{"compound": "InAl2NP2", "space_group": "I-4m2, tetragonal", "method": "PBEsol", "volume of the conventional unit cell [Å³]": 211.6, "number of atoms in the cell": 12}
{"compound": "Ca3Al", "space_group": "P-6m2, hexagonal", "method": "r2SCAN", "volume of the conventional unit cell (Z = 1) [Å³]": 144.3, "volume per atom [Å³]": 36.08}
{"compound": "CoFe2O4", "space_group": "Imma", "method": "PBE+U", "volume of the conventional unit cell [Å³]": 305.2, "number of formula units Z": 4}
{"compound": "praseodymium orthoferrite (PrFeO3)", "method": "r2SCAN+U", "volume of the conventional unit cell (20 atoms) [Å³]": 241.8, "volume per atom [Å³]": 12.09}
{"compound": "Ca4LaO(BO3)3", "space_group": "Cm, monoclinic", "method": "AM05", "volume of the conventional unit cell (36 atoms) [Å³]": 463.0}
{"compound": "IrGe", "space_group": "Pnma, orthorhombic", "method": "optB86b-vdW", "volume of the conventional unit cell [Å³]": 126.1, "number of formula units Z": 4, "volume per atom [Å³]": 15.76}
{"compound": "Zr3GaC", "space_group": "Pm-3m, cubic", "method": "PET-MAD-S 1.6 (machine-learned potential)", "volume of the conventional unit cell [Å³]": 91.54, "number of atoms in the cell": 5}
{"compound": "Ba2AuAs", "space_group": "Fm-3m, cubic", "method": "r2SCAN", "volume of the conventional unit cell (16 atoms) [Å³]": 508.6}
{"compound": "BaBiBSe4", "space_group": "C2/m", "method": "r2SCAN+rVV10", "volume of the conventional unit cell [Å³]": 783.7, "number of atoms in the cell": 28}
{"compound": "NOBr", "space_group": "Pnma, orthorhombic", "method": "vdW-DF3-opt2", "volume of the conventional unit cell [Å³]": 234.9, "number of atoms in the cell": 12, "volume per atom [Å³]": 19.58}
{"compound": "RbLiCdF6", "space_group": "P312, trigonal", "method": "WC", "volume of the conventional unit cell (9 atoms) [Å³]": 155.6, "volume per atom [Å³]": 17.29}
{"compound": "Mn2B3", "space_group": "P63/mmc", "method": "HSE06", "volume of the conventional unit cell (Z = 2) [Å³]": 77.04}